First-principles data

Ag1 S1 Se2 Sr1 Y1 (space group Cmcm); r²SCAN; highest LO frequency of the IR-active modes: 279 1/cm
Ag1 P2 S6 Sc1 (space group P3̄1c); r²SCAN and r²SCAN+rVV10; highest LO frequency of the IR-active modes: 599 1/cm
BaMnSi3O9 (space group P-6c2); r²SCAN+U and HSE06; highest LO frequency of the IR-active modes: 1114 1/cm
C₂H₃AgN₄ (space group C2/c); r²SCAN and r²SCAN+rVV10; highest LO frequency of the IR-active modes: 3126 1/cm
Cu1 Ga1 Te4 Zn2 (space group I4̄2m); r²SCAN and r²SCAN+rVV10; highest LO frequency of the IR-active modes: 216 1/cm
DySCl (space group P21/c); r²SCAN; highest LO frequency of the IR-active modes: 352 1/cm
Ba2 O2 Ru1 Se2 (space group C2/m); r²SCAN and HSE06; highest LO frequency of the IR-active modes: 632 1/cm
potassium tetrabromozincate (space group P2₁); r²SCAN and r²SCAN+rVV10; highest LO frequency of the IR-active modes: 240 1/cm
lanthanum tantalate (space group I4₁/a); r²SCAN; highest LO frequency of the IR-active modes: 806 1/cm
matlockite-type barium fluorobromide (space group P4/nmm); r²SCAN and r²SCAN+rVV10; highest LO frequency of the IR-active modes: 328 1/cm
Ho2 Mg1 Se4 (space group Fd3̄m); r²SCAN and r²SCAN+rVV10; highest LO frequency of the IR-active modes: 288 1/cm
magnesium arsenate (space group P2₁/c); r²SCAN; highest LO frequency of the IR-active modes: 951 1/cm
LiCrW2O8 (space group C2/c); r²SCAN+U and HSE06; highest LO frequency of the IR-active modes: 938 1/cm
Be1 Cd1 Te2 (space group Pna2₁); r²SCAN and r²SCAN+rVV10; highest LO frequency of the IR-active modes: 465 1/cm
SrCaGe (space group Pnma); r²SCAN; highest LO frequency of the IR-active modes: 209 1/cm
cesium strontium fluoride (space group Pm3̄m); r²SCAN; highest LO frequency of the IR-active modes: 417 1/cm
As2 Rb2 Sn1 (space group Ibam); r²SCAN and r²SCAN+rVV10; highest LO frequency of the IR-active modes: 234 1/cm
hexagonal perovskite Ba₃ErRu₂O₉; r²SCAN and HSE06; highest LO frequency of the IR-active modes: 733 1/cm
Hf3 N2 O3 (space group Cm); r²SCAN; highest LO frequency of the IR-active modes: 800 1/cm
Cd3 Mg1 O4 (space group P4̄3m); r²SCAN; highest LO frequency of the IR-active modes: 554 1/cm
O'3-sodium nickel oxide; r²SCAN+U and HSE06; highest LO frequency of the IR-active modes: 689 1/cm
Cu1 O12 P4 Zn1 (space group C2/c); r²SCAN and HSE06; highest LO frequency of the IR-active modes: 1369 1/cm
Ba1 N2 Sn1 (space group I4̄2d); r²SCAN; highest LO frequency of the IR-active modes: 687 1/cm
Ca1 Cu1 N1 (space group P4₂/mmc); r²SCAN; highest LO frequency of the IR-active modes: 784 1/cm